* TlLaMgTe3 (space group Cmcm, orthorhombic): r2SCAN+rVV10 volume of the conventional unit cell (24 atoms) 846.2 Å³, volume per atom 35.26 Å³
* Al2SbBr (space group Cm, monoclinic): PET-OMAD-S+D3(BJ) (machine-learned potential) volume of the conventional unit cell 597.1 Å³, number of formula units Z 6